Pd$_{9}$VMg$_{2}$ (space group P4/mmm)
functional: r2SCAN meta-GGA
stiffness coefficient c$_{11}$: 194 GPa
stiffness coefficient c$_{12}$: 140 GPa
stiffness coefficient c$_{13}$: 134 GPa
stiffness coefficient c$_{33}$: 192 GPa
stiffness coefficient c$_{44}$: 81.7 GPa
stiffness coefficient c$_{66}$: 88.1 GPa

In$_{2}$MgCa (space group Fm$\bar{3}$m)
functional: r2SCAN meta-GGA
Ca–In nearest-neighbor distance: 3.20 Å
Mg–In nearest-neighbor distance: 3.20 Å